DFT results

vanadium trifluoride oxide in Cm, monoclinic | r²SCAN+rVV10 | ΔEf: -2.88 eV per atom
Cs1 Er1 Se3 Zn1 in Cmcm, orthorhombic | HSE06+D3 | ΔEf: -1.65 eV per atom
Eu1 Fe1 H8 Mg2 in P3̄m1, trigonal | r²SCAN | ΔEf: -0.43 eV per atom
Bi1 Cu1 O6 V1 in P3̄1m, trigonal | r²SCAN+rVV10 | ΔEf: -1.45 eV per atom
1T-Nb₂CS₂ | vdW-DF3-opt2 | ΔEf: -1.00 eV per atom
In3AlP3Bi in R3m | PET-OMAD-S (machine-learned potential) | ΔEf: -0.13 eV per atom
La2Ni3P4 in P-4m2 | r²SCAN | ΔEf: -1.10 eV per atom
ZnGa4As4S in R3m | HSE | ΔEf: -0.55 eV per atom